* HfZrO4 [Pc], Si(Hf)–Sc(Hf), an ordered alloy: DFT-HSE06 (remark: the host may rearrange around Sc_Hf–Si_Hf(+1); shallow levels aren't counted) maximum stable defect charge q 1 e
* BaCo2GeAs [I4mm]: DFT-r2SCAN EFG tensor eigenvalue Vzz for As 2.36 ×10²¹ V/m², asymmetry parameter η of the As EFG tensor 0.34, absolute value of the nuclear quadrupole coupling constant of arsenic 17.8 MHz, highest pure quadrupole resonance frequency of arsenic 9.05 MHz
* HfMn2B2 [I4/mmm]: DFT-r2SCAN abs. cross section per particle volume (small sphere in water, 400–700 nm) 9.7 μm²/μm³, abs. cross section per particle volume (small sphere in water, 700–1350 nm) 3.7 μm²/μm³
* Zr2IrSi [Amm2]: DFT-r2SCAN E_f -0.95 eV/atom
* CoPt [Cmcm]: DFT-r2SCAN relative change in magnetic moment per unit volumetric strain, (dM/M)/(dV/V) 0.29, bulk modulus 232 GPa
* AlPSiS, neutral Si-on-Al antisite in a sheet, 48-atom cell: r2SCAN+D4 (remark: doubtful) work function Φ 4.27 eV
* LiBiO2 [Ibam]: r2SCAN+rVV10 exfoliation energy (E_exf) 30.0 meV/Å^2
* CsPTeSe3 [C2/m]: r2SCAN+rVV10 barycentre of the filled part of the Te 5p band referenced to the valence band edge Ev -2.73 eV, number of 4p electrons per selenium atom in filled states 4.5, barycentre of the filled part of the Se 4p band referenced to the valence band edge Ev -2.50 eV
* AlGaAs2(100) [zincblende (110)] on SrF2(110): r2SCAN+rVV10 ideal work of separation 1.14 J m⁻², closest atomic contact across the interface 1.81 Å, interface dipole Δ 2.98 eV
* La2Ir4AlSn3 [P-4m2]: DFT-r2SCAN Im ε_inter at ħω = 0.5 eV 42, Im ε_inter at ħω = 0.75 eV 42, Im ε_inter at ħω = 1 eV 26, Im ε_inter at ħω = 1.25 eV 27, Im ε_inter at ħω = 1.5 eV 20, Im ε_inter at ħω = 2 eV 17
* zircon-type HfSiO4, Si(Hf)–Al(Si): PBE0 (remark: Al_Si–Si_Hf(+1) can rearrange into a lower defect; Al_Si–Si_Hf can rearrange into a lower defect; the host may rearrange around Al_Si–Si_Hf(+1); the host may rearrange around Al_Si–Si_Hf(+2)) double donor level (+1/+2) above Ev 0.60 eV
* ScNi2In2 [P4/nmm]: DFT-r2SCAN density of states at the Fermi energy 0.56 per eV per atom